DFT (PBE) gives Ba2CuS3 (P-6) (remark: another spin order may be lower) a total spin moment of 0.98 μB/formula unit.
DFT (r2SCAN) gives Y4Mg3Pt2 (P2/m) a total spin moment of 0.00 μB/formula unit.
LDA+U gives BaY2CoO5 (Immm, no. 71) (remark: other calculations of this phase find no net moment) a total spin moment of 3.00 μB/formula unit.
r2SCAN+rVV10 gives SrZnIn2Se4 (Cmc21) a total spin moment of 0.00 μB/formula unit.
r2SCAN+rVV10 gives La4Au2O (Cmce, no. 64) a total spin moment of 0.00 μB/formula unit.
DFT (r2SCAN) gives Fe5N (P2/m, no. 10) a total spin moment of 13.59 μB/formula unit.
LDA+U predicts that Cu2FeCl4 (I-42m, no. 121) has a total spin moment of 0.00 μB/formula unit.
DFT (PBEsol) predicts that FeAu2Ag6 (P-1, no. 2) (remark: another spin order may be lower) has a total spin moment of 3.09 μB/formula unit.
DFT (r2SCAN) predicts that Pd6InBi11 (C2, no. 5) has a total spin moment of 0.00 μB/formula unit.
DFT (r2SCAN) predicts that ScAlF6 (P312) has a total spin moment of 0.00 μB/formula unit.
DFT (r2SCAN) predicts that Ti4MnSi3 (I4/mcm) has a total spin moment of 0.00 μB/formula unit.
DFT (r2SCAN) predicts that RhCu2Be2 (I4/mmm, no. 139) has a total spin moment of 0.00 μB/formula unit.
r2SCAN+rVV10 gives RbTlBr3 (P21/c) a total spin moment of 0.00 μB/formula unit.
DFT (r2SCAN) predicts that LaIrB (Cmce, no. 64) has a total spin moment of 0.00 μB/formula unit.
DFT (r2SCAN) gives LuThPt2 (Fm-3m, no. 225) a total spin moment of 0.00 μB/formula unit.
hybrid DFT (HSE06) gives Cs3(H2S)3(SeH)2Br (Cm, no. 8) a total spin moment of 0.00 μB/formula unit.
DFT (r2SCAN) predicts that Li2PuSbSe4 (P2/m, no. 10) has a total spin moment of 0.00 μB/formula unit.
hybrid DFT (HSE06) predicts that Ti3Sb4O12 (Ccc2, no. 37) has a total spin moment of 0.00 μB/formula unit.
DFT (r2SCAN) gives NiRh2O4 (nickel rhodite) (Fd-3m, no. 227) (remark: not the ground state) a total spin moment of 0.00 μB/formula unit.
r2SCAN+U predicts that YScCr2O8 (F222, no. 22) has a total spin moment of 2.00 μB/formula unit.
WC gives Mn3Ge (Pm-3m, no. 221) (remark: other calculations of this phase find no net moment) a total spin moment of 5.01 μB/formula unit.
DFT (PBE) gives CaSiN2 (calcium silicon nitride) (I-42d, no. 122) a total spin moment of 0.00 μB/formula unit.
r2SCAN+rVV10 gives InTe (indium(II) telluride) (Fm-3m, no. 225) a total spin moment of 0.00 μB/formula unit.
DFT (r2SCAN) gives CaPdCd (P-62m, no. 189) a total spin moment of 0.00 μB/formula unit.